Computed values

When Bi2Y4SbAs (space group P2/m) is calculated with r²SCAN+rVV10, the bare plasma frequency ω_pl is 1.98 eV, the root-mean-square Fermi velocity is 6.05 ×10⁵ m/s, the ρλ is 78.5 ×10⁻¹⁶ Ω m², the plasma frequency along the direction where it is lowest is 1.86 eV, the max. plasma freq. is 2.19 eV and the ρ_0λ along the best axis is 65.3 ×10⁻¹⁶ Ω m². We ran r²SCAN+rVV10 on Rb4OF2 (space group Pbam) and found that its mean Bader atomic volume of rubidium is 26.4 Å^3, its mean Bader atomic volume of oxygen is 20.2 Å^3 and its mean Bader atomic volume of fluorine is 18.4 Å^3.